Na<sub>2</sub>Sb<sub>2</sub>(C<sub>2</sub>O<sub>4</sub>)F<sub>6</sub> (C2/c) was studied in r2SCAN meta-GGA, where its m*<sub>h</sub>,b equals 1.6 m₀ and its hole effective mass along the c axis equals 5.2 m₀. LiAc4Ti3O12 (P-1) was studied in r²SCAN+U, where its hole mass 2° off [110] equals 2.2 m₀ and its hole mass 3° off [1−10] equals 6.7 m₀. BaSrPb<sub>2</sub>Br<sub>8</sub> (Pmmm) was studied in r²SCAN+rVV10, where its hole eff. mass (a direction) equals 1.1 m₀, its hole effective mass along the c axis equals 1.1 m₀ and its m*<sub>h</sub>,b equals 1.2 m₀. Within r2SCAN meta-GGA, AgPuF6 (No. 148) is found to have an effective mass of holes in the a–b plane of 20 m₀ and a hole effective mass along the c axis of 6.9 m₀. LaMo<sub>3</sub>(BO<sub>3</sub>)<sub>4</sub> (R32) was studied in r²SCAN+U, where its effective mass of holes in the a–b plane equals 9.4 m₀ and its hole effective mass along the c axis equals 18 m₀. Within r2SCAN meta-GGA, shannonite (Pb<sub>2</sub>O(CO<sub>3</sub>)) is found to have a hole effective mass along the c axis of 3.5 m₀, a hole eff. mass (a direction) of 3.8 m₀ and a m*<sub>h</sub>,b of 4.4 m₀. Within r²SCAN+U, NaLi<sub>2</sub>TiCl<sub>6</sub> (P1) is found to have a hole mass 5° off [110] of 4.8 m₀, a hole mass 9° off [101] of 6.6 m₀ and a hole mass 6° off [011] of 31 m₀. Within r²SCAN+rVV10, Fr4HgBi2 (R-3m) is found to have an effective mass of holes in the a–b plane of 0.99 m₀ and a hole effective mass along the c axis of 1.1 m₀. Tl<sub>2</sub>SrThCl<sub>8</sub> (Pmmm) was studied in r²SCAN+rVV10, where its m*<sub>h</sub>,b equals 0.74 m₀, its hole eff. mass (a direction) equals 1.5 m₀ and its hole effective mass along the c axis equals 3.4 m₀. Within r²SCAN+rVV10, C10H13N3O6 (P1) is found to have a hole mass 3° off [1−10] of 2.9 m₀ and a hole effective mass at 28° from the a* axis of 44 m₀. Within r2SCAN meta-GGA, Ba<sub>5</sub>(BO<sub>3</sub>)<sub>3</sub>(CN) (C222<sub>1</sub>) is found to have a hole eff. mass (a direction) of 2.1 m₀, a m*<sub>h</sub>,b of 4.2 m₀ and a hole effective mass along the c axis of 7.4 m₀. Within r2SCAN meta-GGA, Li<sub>3</sub>CuO<sub>2</sub>F<sub>2</sub> (Cmmm) is found to have a hole effective mass along the c axis of 1.3 m₀, a m*<sub>h</sub>,b of 5.6 m₀ and a hole eff. mass (a direction) of 18 m₀. LiMg4Fe2H13 (P63/mmc) was studied in r2SCAN meta-GGA, where its effective mass of holes in the a–b plane equals 12 m₀ and its hole effective mass along the c axis equals 29 m₀. Nd2MoTe3O12 (Pnma) was studied in r²SCAN+rVV10, where its m*<sub>h</sub>,b equals 1.6 m₀, its hole effective mass along the c axis equals 7.3 m₀ and its hole eff. mass (a direction) equals 37 m₀. RbPbIF<sub>2</sub> (Cmcm) was studied in r2SCAN meta-GGA, where its hole eff. mass (a direction) equals 0.84 m₀ and its hole effective mass along the c axis equals 1.0 m₀. αII-VO(PO<sub>4</sub>) was studied in r²SCAN+rVV10, where its effective mass of holes in the a–b plane equals 10 m₀ and its hole effective mass along the c axis equals 5.4 m₀. C<sub>3</sub>H<sub>6</sub>N<sub>4</sub>O (P2<sub>1</sub>/c) was studied in r²SCAN+rVV10, where its effective hole mass along a direction tilted 13° from the c axis equals 22 m₀. NaLi<sub>2</sub>AsS<sub>4</sub> (I-42m) was studied in r2SCAN meta-GGA, where its effective mass of holes in the a–b plane equals 3.5 m₀ and its hole effective mass along the c axis equals 2.0 m₀. BaCdSb (C2/m) was studied in r²SCAN+rVV10, where its hole mass 19° off [10−1] equals 0.41 m₀, its m*<sub>h</sub>,b equals 0.73 m₀ and its hole mass 7° off [101] equals 1.8 m₀. Within r²SCAN+U, Ag<sub>2</sub>MnTeO<sub>6</sub> (R3) is found to have an effective mass of holes in the a–b plane of 4.2 m₀ and a hole effective mass along the c axis of 2.5 m₀. Rb<sub>2</sub>NpSi<sub>3</sub>O<sub>9</sub> (P6<sub>3</sub>/m) was studied in r2SCAN meta-GGA, where its hole effective mass along the c axis equals 5.0 m₀. Within r2SCAN meta-GGA, BiGa<sub>2</sub>S<sub>4</sub> (P4/nnc) is found to have an effective mass of holes in the a–b plane of 1.6 m₀ and a hole effective mass along the c axis of 6.5 m₀. Fe2SnBr6Cl2 (P-3) was studied in r²SCAN+U+rVV10, where its effective mass of holes in the a–b plane equals 4.8 m₀ and its hole effective mass along the c axis equals 3.5 m₀. Within r2SCAN meta-GGA, In<sub>2</sub>O<sub>3</sub> (Pbca) is found to have a m*<sub>h</sub>,b of 5.0 m₀, a hole eff. mass (a direction) of 7.7 m₀ and a hole effective mass along the c axis of 8.1 m₀. Within r²SCAN+rVV10, Ba<sub>2</sub>GaSiP (P2<sub>1</sub>/m) is found to have a m*<sub>h</sub>,b of 0.11 m₀, an effective hole mass along a direction tilted 9° from the c axis of 0.70 m₀ and a hole effective mass at 9° from the a* axis of 4.0 m₀. NiAs-type NiSe was studied in r2SCAN meta-GGA, where its effective mass of holes in the a–b plane equals 0.85 m₀ and its hole effective mass along the c axis equals 0.29 m₀. Within r2SCAN meta-GGA, K<sub>2</sub>Nb<sub>3</sub>O<sub>5</sub>Cl<sub>7</sub> (C2/c) is found to have a hole effective mass along the c axis of 2.7 m₀ and a m*<sub>h</sub>,b of 3.5 m₀. Within r²SCAN+rVV10, K4Y3ScSe8 (R-3m) is found to have an effective mass of holes in the a–b plane of 0.49 m₀ and a hole effective mass along the c axis of 3.1 m₀. NbSe<sub>2</sub>Br<sub>2</sub> (P-1) was studied in r²SCAN+rVV10, where its effective hole mass along a direction tilted 3° from the c axis equals 1.0 m₀, its effective hole mass along a direction 25 degrees from the crystallographic b axis equals 4.0 m₀ and its hole effective mass at 8° from the a* axis equals 6.5 m₀. InAl<sub>4</sub>Te<sub>7</sub> (Pmn2<sub>1</sub>) was studied in r²SCAN+rVV10, where its hole eff. mass (a direction) equals 2.4 m₀, its hole effective mass along the c axis equals 3.9 m₀ and its m*<sub>h</sub>,b equals 4.1 m₀. Within r2SCAN meta-GGA, Al3O3N (R-3m) is found to have an effective mass of holes in the a–b plane of 1.4 m₀ and a hole effective mass along the c axis of 3.8 m₀. Within r²SCAN+rVV10, C<sub>20</sub>H<sub>18</sub>O<sub>8</sub> (P-1) is found to have a hole mass 13° off [1−10] of 2.0 m₀, a hole mass 25° off [11−1] of 9.4 m₀ and an effective hole mass along a direction tilted 7° from the c axis of 18 m₀.